Calculated properties

r²SCAN with spin–orbit coupling gives valence-band holes in SnAg₂Se₃ (No. 44) (remark: The undoped crystal's own electrons and holes change the coefficient by 10 μV/K or more up to 10²⁰ per cm³ at 300 K, up to 10²⁰ at 600 K and up to 10²⁰ at 900 K, and the second set's often at heavier doping and lower temperature too. Those values, of which some even have their sign reversed, hang on the overlap, and on giving electrons and holes the same relaxation time. r2SCAN can close a real gap) a Seebeck coefficient at 900 K and a carrier concentration of 1e+18 cm⁻³ of -34 μV K⁻¹, a Seebeck coefficient at 900 K and a carrier concentration of 1e+19 cm⁻³ of -27 μV K⁻¹, a Seebeck coefficient at 900 K and a carrier concentration of 1e+20 cm⁻³ of 40 μV K⁻¹ and a Seebeck coefficient at 900 K and a carrier concentration of 1e+21 cm⁻³ of 71 μV K⁻¹.

LDA (VWN) predicts that GaAgSrGe₂ (No. 119) has a mean density of states in a window of roughly ±0.2 eV centred on EF of 0.290 states/eV per atom.